Computed values

a P (010)/hexagonal GaN (11-20) stack was studied in r²SCAN+rVV10 with HSE06 band edges, where its valence-band edge of P above that of GaN equals 2.07 eV and its conduction-band edge of P above that of GaN equals -0.74 eV. R-3c TeO3(01-12) on R-3m NaHF2(01-12) was studied in r²SCAN+rVV10 with HSE06 band edges, where its valence-band edge of TeO<sub>3</sub> above that of NaHF<sub>2</sub> equals 0.50 eV and its conduction-band edge of TeO<sub>3</sub> above that of NaHF<sub>2</sub> equals -5.76 eV.